DFT results

compound & symmetry & case & method & result \\
\hline
diamond cubic Si & Fd-3m & P on Si's site next to Sb on Si's site & r²SCAN & lowest energy found at a separation of 3.85 Å relative to the nearest-neighbor pair (charge state +2) -0.26 eV; lowest energy found at a separation of 4.52 Å relative to the nearest-neighbor pair (charge state +2) -0.29 eV; lowest energy found at a separation of 5.45 Å relative to the nearest-neighbor pair (charge state +2) -0.34 eV \\
CuAu-I ordered InGaAs2 & P-4m2 & C on As's site next to Zn on Ga's site, an ordered alloy & r²SCAN & lowest energy found at a separation of 4.84 Å relative to the nearest-neighbor pair (charge state -2) -0.15 eV; lowest energy found at a separation of 5.01 Å relative to the nearest-neighbor pair (charge state -2) -0.14 eV \\
zircon-type hafnium orthosilicate & - & substitutional B impurity at the Si site adjacent to a substitutional La impurity at the Hf site & r²SCAN & lowest energy found at a separation of 4.65 Å relative to the nearest-neighbor pair (charge state -2) 0.13 eV \\
zinc-blende GaAs & F-43m & B on Ga's site next to Sn on Ga's site & r²SCAN & lowest energy found at a separation of 5.67 Å relative to the nearest-neighbor pair (charge state +1) 0.03 eV \\